Simulation summary

At the SCAN level, Cr₃Fe₂Pt in P3m1, no. 156 (remark: doubtful; another spin order may be lower) shows a net moment of 8.53 μB/formula unit. At the r2SCAN+rVV10 level, In2UO6 in P321 shows a total magnetic moment of 0.00 μB/formula unit. At the PBE level, BeHf in Cmcm, no. 63 shows a magnetic moment of 0.00 μB/formula unit. According to r2SCAN, Pt7Cu in Fm-3m has a total spin moment per formula unit of 0.00 μB. According to r2SCAN, Cl₆Li₃Tl in C2/m, no. 12 has a total magnetic moment per formula unit of 0.00 μB. According to r2SCAN, B₁₄Cu₁₆PbPoSe₃₂ in I4̄, no. 82 has a magnetic moment per formula unit of 0.00 μB. At the r2SCAN+rVV10 level, BiCaMg in Pnma, no. 62 shows a magnetic moment of 0.00 μB per formula unit. According to PBE, inverse spinel Co₂O₄Sn in Imma, no. 74 (remark: not the ground state) has a M_tot of 6.00 μB per formula unit. According to PBE, CoNi in P63/mmc has a magnetic moment of 2.3 μB/formula unit. At the HSE06+SOC level, Nd₂PSb in P4/mmm, no. 123 (remark: not the ground state) shows a magnetic moment of 5.95 μB/formula unit. At the r2SCAN level, C₃Hf₄Sb in P6₃/mmc, no. 194 shows a magnetic moment of 0.00 μB/formula unit. According to r2SCAN+rVV10, ReLi2Cl6 in R-3 (remark: not the ground state) has a magnetic moment of 3.00 μB per formula unit.